DFT results

crystal, space group, system, theory, remark, defect formation energy [eV]
TiSn₂PtSe₈, P2/m, "neutral Se vacancy (next to 1 Sn and 2 Ti), 24-atom cell, from the pure elements", HSE06, doubtful: it includes the strain energy of another functional's geometry, 1.3